Calculated properties

DFT (r2SCAN) run on PrZn3WN5 [Pna21] finished: unit cell volume = 546.8 Å³, number of formula units Z = 4
DFT (r2SCAN) run on CrAlSi [Fdd2] finished: unit cell volume = 305.0 Å³, number of atoms in the cell = 24
PET-MAD-S 1.6+D3(BJ) (machine-learned potential) run on rhombohedral TlGa3AlP5 (thallium gallium aluminum phosphide) [R3m, #160] finished: unit cell volume (hexagonal axes) = 640.3 Å³, number of formula units Z = 3, volume per atom = 21.34 Å³
r²SCAN+rVV10 run on hexagonal KNi3S3 (potassium nickel sulfide) [P6_3/m, #176] finished: unit cell volume (14 atoms) = 249.2 Å³
WC run on hexagonal RbBC [P6_3/mmc, #194] finished: unit cell volume = 75.10 Å³, number of atoms in the cell = 6
DFT-PBEsol run on SrAl2HfO6 [P4/mmm] finished: unit cell volume = 99.17 Å³, number of atoms in the cell = 10
DFT (r2SCAN) run on orthorhombic Ti6Ge5 (titanium germanide) [Ibam, #72] finished: unit cell volume (Z = 4) = 697.8 Å³
DFT (r2SCAN) run on orthorhombic intermetallic ScTiIr [Pnma, #62] finished: unit cell volume (12 atoms) = 217.8 Å³, volume per atom = 18.15 Å³
DFT (r2SCAN) run on orthorhombic intermetallic Ni3Zn2 [Fdd2, #43] finished: unit cell volume (Z = 8) = 458.8 Å³, volume per atom = 11.47 Å³
DFT (r2SCAN) run on tetragonal MgZn4Se5 (magnesium zinc selenide) [I-4m2, #119] finished: unit cell volume = 468.3 Å³, number of formula units Z = 2
DFT (r2SCAN) run on orthorhombic RbUF4 (rubidium uranium fluoride) [Pnma, #62] finished: unit cell volume (24 atoms) = 400.3 Å³
DFT (r2SCAN) run on tetragonal In2GaAl2N5 (indium gallium aluminum nitride) [I-4m2, #119] finished: unit cell volume = 250.1 Å³, number of atoms in the cell = 20
PET-OMat-S (machine-learned potential) run on IrPt [P4/mmm] finished: unit cell volume (Z = 1) = 30.06 Å³
PET-OMat-S (machine-learned potential) run on TaPtAl [Imma] finished: unit cell volume (12 atoms) = 189.6 Å³
PET-MAD-S 1.6 (machine-learned potential) run on hexagonal Sc4InB2S [P-6m2, #187] finished: unit cell volume = 147.9 Å³, number of atoms in the cell = 8, volume per atom = 18.49 Å³
DFT-PBEsol run on rhombohedral ordered YTe0.5S0.5 [R-3m, #166] finished: unit cell volume (hexagonal axes) = 288.8 Å³, number of atoms in the cell = 12
DFT-PBEsol run on L12 FePt3 [Pm-3m, #221] (remark: not the ground state) finished: unit cell volume (4 atoms) = 57.57 Å³, volume per atom = 14.39 Å³
hybrid DFT (HSE06) run on tetragonal intermetallic LaIr2Ga2 [I4/mmm, #139] finished: unit cell volume = 188.0 Å³, number of formula units Z = 2
rVV10 run on monoclinic Nb2ZnCl6 (niobium zinc chloride) [C2/m, #12] finished: unit cell volume = 380.0 Å³, number of atoms in the cell = 18
HISS run on rhombohedral intermetallic Ta6Pt7 [R-3m, #166] finished: unit cell volume (hexagonal axes, 39 atoms) = 636.3 Å³
EAM (force field) run on NiAg2 [I4/mmm] finished: unit cell volume (6 atoms) = 92.77 Å³
DFT-PBEsol run on orthorhombic W4MnCr7Ge2Si2 [Fmm2, #42] finished: unit cell volume = 813.7 Å³, number of atoms in the cell = 64, volume per atom = 12.71 Å³
r²SCAN+rVV10 run on triclinic KCaCu2Cl6 (potassium calcium copper chloride) [P-1, #2] finished: unit cell volume = 273.2 Å³, number of atoms in the cell = 10
DFT (r2SCAN) run on Sn2SeTe [Pmmn] finished: unit cell volume = 238.0 Å³, number of atoms in the cell = 8, volume per atom = 29.76 Å³
r²SCAN+D4 run on orthorhombic CaZrO3 [Pnma, #62] finished: unit cell volume = 256.4 Å³, number of atoms in the cell = 20
DFT (r2SCAN) run on orthorhombic intermetallic La5DyAl2 [Pmmn, #59] finished: unit cell volume (Z = 2) = 483.7 Å³
hybrid DFT (HSE06) run on monoclinic Cs2Cd2SnTe4 (cesium cadmium tin telluride) [C2/m, #12] finished: unit cell volume = 702.2 Å³, number of atoms in the cell = 18
DFT-PBE run on trigonal InAlN2 (indium aluminum nitride) [P3m1, #156] finished: unit cell volume = 212.3 Å³, number of formula units Z = 4, volume per atom = 13.27 Å³
DFT (r2SCAN) run on monoclinic BaZr12C9O6 [C2/m, #12] finished: unit cell volume = 819.8 Å³, number of atoms in the cell = 56
DFT (r2SCAN) run on tetragonal La4Al2O (lanthanum aluminum oxide) [I4/mmm, #139] finished: unit cell volume = 404.7 Å³, number of formula units Z = 2
DFT (LDA) run on CaCuZnAl [R3m] finished: unit cell volume (hexagonal axes) = 226.0 Å³, number of formula units Z = 3
DFT (r2SCAN) run on triclinic Ca12Mg5AuIr6O36 [P-1, #2] finished: unit cell volume = 692.4 Å³, number of formula units Z = 1